Simulation summary

Ga2InPSb2 (Cm) by HSE06 => calculated bandgap 0.52 eV
Ag2Ga2Al3 (P-1) by r2SCAN => mean atoms-in-molecules (AIM) basin volume for Ag 20.0 Å3, mean atoms-in-molecules (AIM) basin volume for Ga 17.7 Å3, mean atoms-in-molecules (AIM) basin volume for Al 13.9 Å3
double perovskite NiO6RuY2 by r2SCAN+U => rms vibrational amplitude of yttrium along a single axis at T = 298 K 0.069 Å, rms vibrational amplitude of nickel along a single axis at T = 298 K 0.064 Å, rms vibrational amplitude of ruthenium along a single axis at T = 298 K 0.055 Å, rms vibrational amplitude of oxygen along a single axis at T = 298 K 0.077 Å
Cu2K2NpSe4 (C2/m) by r2SCAN+rVV10 => nearest-neighbour bond length d(Cu–Se) 2.44 Å, nearest-neighbour bond length d(Np–Se) 2.82 Å, nearest-neighbour bond length d(K–Se) 3.27 Å